Calculated properties

Calculations on CsRbLi2SSe in Amm2 with PBEsol yield a unit cell volume of 408.5 Å³ and a number of atoms in the cell of 12. Calculations on Mn2Ir in Fd-3m with PBEsol yield a volume of the conventional unit cell (24 atoms) of 278.7 Å³ and a volume per atom of 11.61 Å³. Calculations on Al3GaSb3As in R3m with PBEsol yield a cell volume V (hexagonal axes) of 659.8 Å³, a number of atoms in the cell of 24 and a volume per atom of 27.49 Å³. With HSE06, we obtain for M-type LuTaO4 in C2/c a unit cell volume (Z = 4) of 285.4 Å³. With LDA, we obtain for BaFBr in P-6m2 a unit cell volume (Z = 1) of 74.66 Å³ and a volume per atom of 24.89 Å³. With r²SCAN, we obtain for stannite Cu2HgGeS4 in I-42m a volume of the conventional unit cell of 318.2 Å³ and a number of atoms in the cell of 16. With LDA, we obtain for CaAl2Si2 in P-3m1 a cell volume of 100.5 Å³ and a number of formula units Z of 1. With PBEsol, we obtain for Ti5Sn in Cmmm a conventional cell volume of 206.9 Å³ and a number of atoms in the cell of 12. Calculations on 2H-InAs with LDA yield a conventional cell volume of 110.5 Å³ and a number of atoms in the cell of 4. With r²SCAN, we obtain for WNiPt2 in I4/mmm a volume of the unit cell (8 atoms) of 112.4 Å³ and a volume per atom of 14.05 Å³. With HSE06, we obtain for RbCuHfTe3 in Pnma a cell volume of 750.0 Å³ and a number of formula units Z of 4. Calculations on SrGaSn5 in Cm with PBEsol yield a unit cell volume (28 atoms) of 832.7 Å³ and a volume per atom of 29.74 Å³. Calculations on GaAl4P2As3 in R3m with r²SCAN yield a cell volume (hexagonal axes) of 656.6 Å³ and a number of formula units Z of 3. Calculations on Ga3InN4 in P-43m with PBE yield a unit cell volume of 103.8 Å³ and a number of formula units Z of 1. Calculations on rock-salt LiH with LDA yield a volume of the conventional unit cell of 59.80 Å³ and a number of atoms in the cell of 8. Calculations on ordered HgSe0.5Te0.5 in P-4m2 with WC yield a unit cell volume (4 atoms) of 127.4 Å³ and a volume per atom of 31.84 Å³. With PBEsol, we obtain for LiCu2 in P6/mmm a unit cell volume (Z = 1) of 36.67 Å³. With r²SCAN, we obtain for LiGaS2 in Pna21 a cell volume (Z = 4) of 321.0 Å³. With LDA, we obtain for Au4CoCuSn2 in I4mm a unit-cell volume of 266.8 Å³ and a number of atoms in the cell of 16. With r²SCAN, we obtain for HfZrPt in Fmmm a volume of the conventional unit cell (24 atoms) of 480.7 Å³ and a volume per atom of 20.03 Å³. Calculations on Gd4PdO7 in P-1 with r²SCAN yield a unit cell volume of 334.6 Å³, a number of atoms in the cell of 24 and a volume per atom of 13.94 Å³. With optPBE-vdW, we obtain for HfRh3 in R-3m a conventional cell volume (hexagonal axes, Z = 3) of 185.0 Å³. With r2SCAN+rVV10, we obtain for FeNiSe in P-3m1 (remark: doubtful) a unit-cell volume (Z = 2) of 94.48 Å³. Calculations on CsCl-type SmZn with r²SCAN yield a unit cell volume of 47.40 Å³ and a number of atoms in the cell of 2. Calculations on ZrAg3 in P63/mmc with EAM (force field) yield a unit cell volume (8 atoms) of 147.6 Å³. Calculations on NaFeCuAsTe in P3m1 with r²SCAN yield a cell volume (Z = 1) of 108.8 Å³. Calculations on L12-ordered Au3Cu with r²SCAN yield a volume of the unit cell of 64.42 Å³ and a number of formula units Z of 1. With r²SCAN, we obtain for Sc2CuAgSn2 in P-4m2 a unit-cell volume of 127.6 Å³ and a number of formula units Z of 1. Calculations on RuCuAl4 in P4/mmm with MACE-MPA-0 (machine-learned potential) yield a unit cell volume of 99.59 Å³, a number of formula units Z of 1 and a volume per atom of 16.60 Å³. Calculations on EuMnI4 in P2/m with r2SCAN+U+rVV10 yield a unit cell volume of 230.9 Å³, a number of atoms in the cell of 6 and a volume per atom of 38.49 Å³. Calculations on CAtN in R3m with r2SCAN+D3(BJ) yield a cell volume (hexagonal axes) of 243.9 Å³ and a number of atoms in the cell of 9. With r²SCAN, we obtain for LiAlS2 in P-4m2 a cell volume V (Z = 1) of 77.92 Å³.